{"compound": "monoclinic EuI2", "method": "r²SCAN+rVV10", "net magnetic moment [μB/formula unit]": 7.00}
{"compound": "LiTmTa5", "space_group": "P4mm, tetragonal", "method": "DFT-r2SCAN", "remark": "4f moments left out; the magnetic order is undecided", "net magnetic moment [μB/formula unit]": 0.4}
{"compound": "Mn2Fe5Co", "space_group": "P4mm", "method": "DFT-HSE06", "remark": "another spin order may be lower", "net magnetic moment [μB/formula unit]": 21.03}
{"compound": "Pd12Ag3Al", "space_group": "P4/mmm, tetragonal", "method": "DFT-r2SCAN", "net magnetic moment [μB/formula unit]": 0.00}
{"compound": "W2Pd9Cu", "space_group": "P4/mmm, tetragonal", "method": "DFT-r2SCAN", "net magnetic moment [μB/formula unit]": 0.00}
{"compound": "Tl2Mg3Te4", "space_group": "P42/nnm, tetragonal", "method": "r²SCAN+rVV10", "net magnetic moment [μB/formula unit]": 0.00}
{"compound": "Sr2As2O2Se3", "space_group": "C2, monoclinic", "method": "DFT-r2SCAN", "net magnetic moment [μB/formula unit]": 0.00}
{"compound": "LiAgSe", "space_group": "P63/mmc, hexagonal", "method": "r²SCAN+D4", "net magnetic moment [μB/formula unit]": 0.00}
{"compound": "KCaSiO3(OH)", "space_group": "P21, monoclinic", "method": "r²SCANh", "net magnetic moment [μB/formula unit]": 0.00}
{"compound": "LiPuHfS4", "space_group": "Imma, orthorhombic", "method": "DFT-r2SCAN", "net magnetic moment [μB/formula unit]": 5.00}
{"compound": "K2SnGeH6", "space_group": "P21/m, monoclinic", "method": "r²SCAN+rVV10", "net magnetic moment [μB/formula unit]": 0.00}
{"compound": "AgGaTeS", "space_group": "Cc, monoclinic", "method": "r²SCAN+rVV10", "net magnetic moment [μB/formula unit]": 0.00}
{"compound": "Ti3B2O", "space_group": "Cmmm, orthorhombic", "method": "DFT-r2SCAN", "remark": "the magnetic order is undecided", "net magnetic moment [μB/formula unit]": 0.00}
{"compound": "Cu(SCN)2", "space_group": "P-1, triclinic", "method": "r²SCAN+rVV10", "net magnetic moment [μB/formula unit]": 0.00}
{"compound": "monoclinic LiFe(SO4)2", "method": "DFT-r2SCAN", "net magnetic moment [μB/formula unit]": 0.00}
{"compound": "RbAgCuVTe4", "space_group": "Ama2, orthorhombic", "method": "DFT-r2SCAN", "net magnetic moment [μB/formula unit]": 0.00}
{"compound": "Na2Pa2ZrSe6", "space_group": "C2/m, monoclinic", "method": "r²SCAN+rVV10", "net magnetic moment [μB/formula unit]": 0.00}
{"compound": "MgGaF3", "space_group": "R3m, rhombohedral", "method": "r²SCAN+rVV10", "net magnetic moment [μB/formula unit]": 0.00}
{"compound": "CrRh3", "space_group": "P63/mmc, hexagonal", "method": "r²SCAN-L", "remark": "doubtful; other calculations of this phase find no net moment", "net magnetic moment [μB/formula unit]": 1.49}
{"compound": "PtNi", "space_group": "C2/m, monoclinic", "method": "DFT-PBE", "net magnetic moment [μB/formula unit]": 1.03}
{"compound": "BaLaY3Si3O13", "space_group": "P-1, triclinic", "method": "DFT-r2SCAN", "net magnetic moment [μB/formula unit]": 0.00}
{"compound": "TaNiBe", "space_group": "Imma, orthorhombic", "method": "DFT-r2SCAN", "net magnetic moment [μB/formula unit]": 0.82}
{"compound": "Zr3GaC", "space_group": "Pm-3m, cubic", "method": "DFT-r2SCAN", "net magnetic moment [μB/formula unit]": 0.00}
{"compound": "LaLu2Ag", "space_group": "P4/mmm, tetragonal", "method": "DFT-r2SCAN", "net magnetic moment [μB/formula unit]": 0.00}